Calculations on intermetallic Ti$_3$Ru [P4/mmm, no. 123] with GGA-PBEsol yield a ρ$_{0λ}$ within the basal plane of 6.939 10⁻¹⁶ Ω m², a c-axis resistivity scaling figure of merit (ρ$_{0λ}$) of 11.18 10⁻¹⁶ Ω m² and a ΔE (vs. Immm phase) of 43.21 meV per atom.
Calculations on RuScCa₂O₆ [P2₁/c] with r2SCAN meta-GGA yield a C$_{11}$ of 265 GPa, a C$_{12}$ of 136 GPa, a C$_{13}$ of 95.6 GPa, a C$_{22}$ of 291 GPa, a C$_{23}$ of 94.6 GPa and a C$_{33}$ of 314 GPa.
Calculations on SnPd₂U [Pnma] with r2SCAN meta-GGA yield an occupation n_5s per Sn atom of 1.3, an occupied Sn 5s band centre relative to E$_F$ of -7.60 eV, an occupation n_5p per Sn atom of 2.6 and an occupied Sn 5p band centre relative to E$_F$ of -2.82 eV.
With PBEsol+DMFT, we obtain for intermetallic FeCo$_4$Pt$_6$Ni [Pmm2, no. 25] a largest paramagnetic-state d-shell local moment at long times of 2.580 Bohr magnetons and a largest equal-time local magnetic moment of any d shell of 2.815 Bohr magnetons.
With r2SCAN+rVV10, we obtain for Ag$_2$Ba$_2$SbAs [P$\bar{6}$m2, no. 187] a total DOS at the Fermi energy calculated with SOC of 0.001 per eV per atom.
Calculations on I4/mcm BaTe$_2$(112) with a R3m BaTiO$_3$(11$\bar{2}$0) overlayer with r2SCAN+rVV10 with HSE06 band edges yield a band offset VBM(film) − VBM(substrate) of -3.25 eV and a band offset CBM(film) − CBM(substrate) of -0.665 eV.
Calculations on the (010) surface of SrI2 [Pbca] (15.2 Å film) with HSE06 hybrid DFT yield a calculated VBM–CBM gap of 4.59 eV.
With DFT-LDA, we obtain for rubidium zinc tin telluride (Rb$_2$ZnSnTe$_4$) [I$\bar{4}$2m, no. 121] (uniaxial strain ∥ [001]: -1.5%, transverse dimensions constant) an electron band mass of 0.31 m0.
With r2SCAN meta-GGA, we obtain for magnesium nickel arsenide (MgNi$_4$As$_2$) [P4$_2$/mnm, no. 136] a magnesium electric field gradient (V$_{zz}$) of -0.94 ×10²¹ V/m², an asymmetry parameter of the electric field gradient at Mg of 0.62, a Mg quadrupolar coupling magnitude of 4.55 MHz, a frequency of the uppermost Mg NQR line of 1.28 MHz, a nickel electric field gradient (V$_{zz}$) of -1.61 ×10²¹ V/m² and an asymmetry parameter of the electric field gradient at Ni of 0.35.
Calculations on pyrochlore lutetium dititanate(110) (terminated by a half-occupied layer of LuTi, with 2 O beneath) with r2SCAN meta-GGA yield a surface energy of 1.07 J/m2.
With HSE06 hybrid DFT, we obtain for a copper interstitial defect ($\mathrm{Cu_{i}}$) in Au$_2$Se$_4$O$_{11}$ [C2/c, no. 15] a transition level ε(+1/+2) measured from the VBM of 1.10 eV, a transition level ε(+1/+2) measured down from the CBM of 1.88 eV, a transition level ε(0/+1) measured from the VBM of 2.11 eV, a transition level ε(0/+1) measured down from the CBM of 0.87 eV, a transition level ε(−1/0) measured from the VBM of 2.92 eV and a transition level ε(−1/0) measured down from the CBM of 0.06 eV.
Calculations on intermetallic Zr$_2$Ni$_2$Al [P4/mbm, no. 127] with r2SCAN meta-GGA yield a Ni quadrupolar coupling magnitude of 27.5 MHz, a frequency of the uppermost Ni NQR line of 13.8 MHz, an aluminum electric field gradient (V$_{zz}$) of 1.97 ×10²¹ V/m², an asymmetry parameter of the electric field gradient at Al of 0.00, an Al quadrupolar coupling magnitude of 6.98 MHz and a frequency of the uppermost Al NQR line of 2.09 MHz.
Calculations on Cr2CoIr5 [Amm2] with r2SCAN meta-GGA yield a T$_{Curie}$ of 743 K, a MFA critical temperature T$_c$ of 922 K, an asymptotic Curie temperature of -548 K and a magnon bandwidth of 483 meV.
Calculations on the (100) surface of La2Ag2O5 [C2/m] (12.3 Å film) with r2SCAN meta-GGA yield a DOS within ~0.2 eV of E$_F$ of 0.271 states/eV per atom.
With HSE06+SOC, we obtain for electrons in Rb2UO2Cl4·2H2O [P-1] (remark: The electrons are so heavy that they may hop rather than move in bands, which the calculation assumes) a highest power factor normalised by the relaxation time at 300 K of 0.40 ×10¹⁰ W/(m K² s), a highest power factor normalised by the relaxation time at 600 K of 0.21 ×10¹⁰ W/(m K² s) and a highest power factor normalised by the relaxation time at 900 K of 0.14 ×10¹⁰ W/(m K² s).
With r2SCAN meta-GGA, we obtain for intermetallic LaFe$_3$Al$_2$ [P6/mmm, no. 191] an aluminum electric field gradient (V$_{zz}$) of -3.03 ×10²¹ V/m², an asymmetry parameter of the electric field gradient at Al of 0.00, an Al quadrupolar coupling magnitude of 10.7 MHz and a frequency of the uppermost Al NQR line of 3.22 MHz.